Y8Si3AsTe3 (R-3m)
functional: r2SCAN+rVV10
conventional cell volume (hexagonal axes, Z = 3): 1268 Å³
volume per atom: 28.17 Å³

SrBi2S4 (Cmcm)
functional: PET-MAD-S 1.6 (machine-learned potential)
conventional cell volume (28 atoms): 740.5 Å³

Ca2GeSiN4 (I-4)
functional: r2SCAN
conventional cell volume: 201.4 Å³
number of formula units Z: 2

Ni31Si12 (P321)
functional: PBE0
conventional cell volume: 455.8 Å³
number of formula units Z: 1
volume per atom: 10.60 Å³

titanium aluminum carbide 312 (Ti3AlC2) (P63/mmc)
functional: RPBE
conventional cell volume: 156.2 Å³
number of formula units Z: 2
volume per atom: 13.02 Å³

BiCrO4 (I41/amd)
functional: r2SCAN
conventional cell volume (24 atoms): 338.9 Å³
volume per atom: 14.12 Å³

MgZn3O4 (P-43m)
functional: PET-OMat-S (machine-learned potential)
conventional cell volume: 98.79 Å³
number of atoms in the cell: 8

GaIn3As4 (P2/m)
functional: r2SCAN
conventional cell volume: 178.1 Å³
number of formula units Z: 1

PbSnO2 (R3m)
functional: MACE-MPA-0 (machine-learned potential)
conventional cell volume (hexagonal axes): 228.3 Å³
number of formula units Z: 3

Ti2Co3Ni3 (P63/mmc)
functional: r2SCAN
conventional cell volume (Z = 2): 183.7 Å³

PdPtGeSi (Pm)
functional: r2SCAN
conventional cell volume: 124.9 Å³
number of formula units Z: 2
volume per atom: 15.61 Å³

Lu2CoGa8 (P4/mmm)
functional: r2SCAN
conventional cell volume (11 atoms): 186.3 Å³

NbVAs (P4/nmm)
functional: r2SCAN
conventional cell volume: 91.44 Å³
number of formula units Z: 2

K3B6O10Br (R3m)
functional: r2SCAN+rVV10
conventional cell volume (hexagonal axes, Z = 3): 771.0 Å³

HgMnAl4Se8 (F-43m)
functional: PET-OMat-S (machine-learned potential)
remark: not the ground state
conventional cell volume: 1292 Å³
number of formula units Z: 4
volume per atom: 23.07 Å³

Fe2Al2N (P-4m2)
functional: r2SCAN
conventional cell volume (5 atoms): 60.30 Å³

cubic zinc sulfide
functional: PET-OMat-S (machine-learned potential)
conventional cell volume (8 atoms): 161.6 Å³
volume per atom: 20.20 Å³

silver antimony selenide (AgSbSe2) (C2/c)
functional: r2SCAN
conventional cell volume: 396.6 Å³
number of atoms in the cell: 16

YInB2N4 (Cm)
functional: MACE-MPA-0 (machine-learned potential)
conventional cell volume: 201.9 Å³
number of atoms in the cell: 16
volume per atom: 12.62 Å³

LiBaP (P-6m2)
functional: HSEsol
conventional cell volume (3 atoms): 73.47 Å³

SnPb3Te4 (R3m)
functional: optB88-vdW
conventional cell volume (hexagonal axes, Z = 3): 878.9 Å³

antiperovskite Sr3SnO
functional: revPBE0
conventional cell volume (5 atoms): 139.1 Å³
volume per atom: 27.83 Å³

Sr11Lu24MgO48 (Imm2)
functional: r2SCAN
conventional cell volume: 2349 Å³
number of formula units Z: 2

Ta3Nb2Pt (Cmmm)
functional: PBEsol
conventional cell volume: 204.2 Å³
number of atoms in the cell: 12